{"formula": "VTaSi2Sb2", "sg": "P4mm, no. 99", "xc": "PBEsol+DMFT", "Sommerfeld coefficient γ [mJ/(mol K²)]": 4.422}
{"formula": "GaPd3", "sg": "Pm-3m, no. 221", "xc": "PBEsol+DMFT", "Sommerfeld coefficient γ [mJ/(mol K²)]": 7.056}
{"formula": "a-N17W62Zr21", "xc": "r2SCAN", "remark": "a learned potential made the glass; some cells are partly ordered", "vibrational contribution to the entropy at 300 K [k_B per atom]": 3.93, "phonon zero-point energy [meV/atom]": 37.7}
{"formula": "Sc8CoNi2", "sg": "C2/m", "xc": "r2SCAN", "hull distance [meV/atom]": 3, "cohesive energy [eV/atom]": 4.44, "Fermi-level density of states [per eV per atom]": 0.81, "γ_bare [mJ/(mol K²)]": 21.0, "volumetric mass density [g/cm3]": 4.17}
{"formula": "MoFe2 (10-10)", "sg": "P6_3/mmc, no. 194", "case": "8.0 Å film", "xc": "PBEsol+DMFT", "Sommerfeld coefficient γ [mJ/(mol K²)]": 27.864}
{"formula": "Al6CoRuFe4", "sg": "Cmmm, no. 65", "xc": "PBEsol+DMFT", "Sommerfeld coefficient γ [mJ/(mol K²)]": 80.75}
{"formula": "La5As4Te", "sg": "Immm, no. 71", "xc": "r2SCAN+rVV10", "hull distance [meV/atom]": 10, "cohesive energy [eV/atom]": 5.45, "Fermi-level density of states [per eV per atom]": 0.23, "γ_bare [mJ/(mol K²)]": 5.5, "volumetric mass density [g/cm3]": 6.16, "SOC-corrected formation energy [eV/atom]": -1.866}
{"formula": "amorphous Ge40Sb9Te51", "xc": "r2SCAN+rVV10", "remark": "a learned potential made the glass", "vibrational contribution to the entropy at 300 K [k_B per atom]": 5.58, "phonon zero-point energy [meV/atom]": 20.2}